Computed values

Within DFT-r2SCAN, the 119Sn Mössbauer spectrum of SrRhSn4 [Cmcm] is found to have an average Mössbauer isomer shift (IS) referenced to CaSnO3 or SnO2 of 2.28 mm/s.